Simulation summary

| formula | space group | theory | result |
|---|---|---|---|
| tetragonal Ba2LiN | P42/nmc | r2SCAN+rVV10 | cell volume V (32 atoms) 1035 Å³ |
| hexagonal Mo2P3 | P-6m2 | PET-MAD-S 1.6 (machine-learned potential) | unit cell volume (Z = 1) 77.11 Å³ |